{"formula": "AlZr", "sg": "P4/mmm, #123", "xc": "r2SCAN+D3(BJ)", "unit cell volume (2 atoms) [Å³]": 37.81}
{"formula": "Sn2Cu2Ce", "sg": "I4/mmm, #139", "xc": "LDA", "volume of the unit cell [Å³]": 198.5, "number of formula units Z": 2}
{"formula": "Cd2Hg2S3Se", "sg": "Pmm2, #25", "xc": "PBEsol", "volume of the unit cell (8 atoms) [Å³]": 207.9, "volume per atom [Å³]": 25.98}
{"formula": "Mg4La3Si4", "sg": "Immm, #71", "xc": "r2SCAN", "cell volume (22 atoms) [Å³]": 500.5}
{"formula": "GaTaHfC", "sg": "P-3m1, #164", "xc": "r2SCAN+SOC", "unit cell volume [Å³]": 120.9, "number of atoms in the cell": 8, "volume per atom [Å³]": 15.11}
{"formula": "BeMg2ZnS4", "sg": "C2", "xc": "MACE-MPA-0 (machine-learned potential)", "unit cell volume [Å³]": 318.3, "number of atoms in the cell": 16}
{"formula": "GaInY2O6", "sg": "P-6m2, #187", "xc": "PBE", "cell volume [Å³]": 136.5, "number of formula units Z": 1}
{"formula": "Ag2In", "sg": "Cm", "xc": "HSE06", "unit cell volume (12 atoms) [Å³]": 233.0, "volume per atom [Å³]": 19.42}
{"formula": "BAl3P3Sb", "sg": "Amm2", "xc": "PET-OMat-S (machine-learned potential)", "unit cell volume [Å³]": 325.6, "number of atoms in the cell": 16, "volume per atom [Å³]": 20.35}
{"formula": "TcTeS", "sg": "F-43m, #216", "xc": "r2SCAN", "cell volume (48 atoms) [Å³]": 1041, "volume per atom [Å³]": 21.68}
{"formula": "Zn7MgO8", "sg": "P3m1, #156", "xc": "r2SCAN", "unit cell volume [Å³]": 189.4, "number of atoms in the cell": 16}
{"formula": "AuCuRb10O4Te2", "sg": "I4/mmm, #139", "xc": "MACE-MPA-0 (machine-learned potential)", "unit-cell volume [Å³]": 1222, "number of formula units Z": 2}
{"formula": "YAgSn2Se4", "sg": "Cmmm", "xc": "r2SCAN", "conventional cell volume [Å³]": 412.2, "number of atoms in the cell": 16}
{"formula": "MnFeNi", "sg": "P3m1", "xc": "MEAM (force field)", "volume of the unit cell (Z = 1) [Å³]": 35.24, "volume per atom [Å³]": 11.75}
{"formula": "Hg2Cd2STe3", "sg": "P3m1, #156", "xc": "Stillinger-Weber (force field)", "unit-cell volume [Å³]": 251.1, "number of formula units Z": 1}
{"formula": "Cd3SnSe4", "sg": "P2/c, #13", "xc": "PET-OMat-S (machine-learned potential)", "conventional cell volume (16 atoms) [Å³]": 396.2, "volume per atom [Å³]": 24.76}
{"formula": "Pb4SO3", "sg": "Pm", "xc": "rVV10", "cell volume V [Å³]": 183.8, "number of formula units Z": 1}
{"formula": "Cd2ZnS2Se", "sg": "P3m1", "xc": "Stillinger-Weber (force field)", "volume of the unit cell (6 atoms) [Å³]": 144.0, "volume per atom [Å³]": 24.00}
{"formula": "Cu3Ni3Sc2", "sg": "R32, #155", "xc": "MACE-MPA-0 (machine-learned potential)", "unit cell volume (hexagonal axes) [Å³]": 333.3, "number of atoms in the cell": 24, "volume per atom [Å³]": 13.89}
{"formula": "GaScO3", "sg": "Pm-3m, #221", "xc": "PBE", "unit cell volume (Z = 1) [Å³]": 67.20}
{"formula": "FeI3O9", "sg": "P6_3, #173", "xc": "LDA", "remark": "not the ground state; doubtful: it relaxed to a cell whose proportions differ from the given one's by over 8%", "unit cell volume [Å³]": 350.5, "number of formula units Z": 2, "volume per atom [Å³]": 13.48}
{"formula": "Zn4WTi", "sg": "P4/mmm, #123", "xc": "HSEsol+SOC", "conventional cell volume (Z = 1) [Å³]": 86.24}
{"formula": "Ba2CaTeO6", "sg": "Fm-3m", "xc": "r2SCAN", "cell volume [Å³]": 594.8, "number of formula units Z": 4}
{"formula": "Na2AgAsS4", "sg": "Pmn2_1, #31", "xc": "MACE-MPA-0 (machine-learned potential)", "unit cell volume [Å³]": 414.5, "number of atoms in the cell": 16}
{"formula": "CuAgLa2Se4", "sg": "Pma2, #28", "xc": "PBEsol", "unit cell volume [Å³]": 374.6, "number of atoms in the cell": 16, "volume per atom [Å³]": 23.41}
{"formula": "hexagonal InN", "xc": "RPBE", "conventional cell volume [Å³]": 67.59, "number of formula units Z": 2}
{"formula": "Sn2Co3Ni6Pd", "sg": "P-3m1, #164", "xc": "SevenNet-l3i5 (machine-learned potential)", "volume of the conventional unit cell [Å³]": 152.4, "number of atoms in the cell": 12, "volume per atom [Å³]": 12.70}
{"formula": "Hf4ZnGeC2", "sg": "P-6m2", "xc": "PET-OMAD-S (machine-learned potential)", "cell volume V [Å³]": 125.7, "number of formula units Z": 1}
{"formula": "Ca3GeTe4", "sg": "R3m, #160", "xc": "r2SCAN+rVV10", "unit-cell volume (hexagonal axes) [Å³]": 755.8, "number of formula units Z": 3}
{"formula": "Al5Rh4Ni", "sg": "P4/m, #83", "xc": "PBEsol", "conventional cell volume [Å³]": 128.9, "number of formula units Z": 1}
{"formula": "BiCs2Br5", "sg": "Pnma, #62", "xc": "r2SCAN+rVV10", "volume of the conventional unit cell [Å³]": 1183, "number of atoms in the cell": 32}
{"formula": "PtIn2", "sg": "Fm-3m", "xc": "revPBE", "volume of the conventional unit cell (12 atoms) [Å³]": 275.1, "volume per atom [Å³]": 22.93}